Computed values

At the HSE06 level, PoRu₂Te₃ (#148) shows a theoretical minimum direct energy gap of 0.82 eV and a bandgap calculated with spin–orbit coupling (SOC) of 0.49 eV.
At the HSE06 level, RbH2Cl (Pmmn) shows a theoretical minimum direct energy gap of 6.90 eV and a bandgap calculated with spin–orbit coupling (SOC) of 6.80 eV.
At the HSE06+D3 level, Po₂Th (#164) shows a theoretical minimum direct energy gap of 1.54 eV, a bandgap calculated with spin–orbit coupling (SOC) of 0.51 eV, a ρ_calc of 9.28 g/cm³ and a formation energy ΔEcp relative to the most competing phases of 163 meV/atom.
According to r²SCAN+rVV10, Pt(NH3)2(NO2)2 (C2/m) has a theoretical minimum direct energy gap of 2.72 eV and a bandgap calculated with spin–orbit coupling (SOC) of 2.34 eV.
According to r²SCAN+rVV10, CsPt₂S₃ (#166) has a theoretical minimum direct energy gap of 1.45 eV and a bandgap calculated with spin–orbit coupling (SOC) of 1.32 eV.
According to HSE06, Ca₂PbSe₄Sr (#10) has a theoretical minimum direct energy gap of 2.95 eV, a bandgap calculated with spin–orbit coupling (SOC) of 2.47 eV and a theoretical minimum direct band gap with spin-orbit coupling of 2.54 eV.
At the HSE06 level, BrCeO₄Ta (#12) shows a theoretical minimum direct energy gap of 1.75 eV, a bandgap calculated with spin–orbit coupling (SOC) of 1.59 eV and a theoretical minimum direct band gap with spin-orbit coupling of 1.65 eV.
According to r²SCAN+rVV10, Pb₃SSe₂ (#71) has a theoretical minimum direct energy gap of 0.56 eV and a bandgap calculated with spin–orbit coupling (SOC) of 0.00 eV.
At the HSE06 level, DyLiO₂ (#62) (remark: 4f levels left out) shows a theoretical minimum direct energy gap of 6.31 eV.
According to HSE06, Bi2ZrO4F2 (P21/c) has a theoretical minimum direct energy gap of 4.42 eV, a ρ_calc of 7.89 g/cm³ and a formation energy ΔEcp relative to the most competing phases of 32 meV/atom.
At the HSE06 level, GaITe (#62) shows a theoretical minimum direct energy gap of 2.41 eV.
At the HSE06 level, cubic BaO₃Zr shows a theoretical minimum direct energy gap of 4.97 eV. In the lab, BaO3Zr (Pm-3m) shows a smallest direct gap of 5.3 eV (cubic perovskite, Γ-Γ).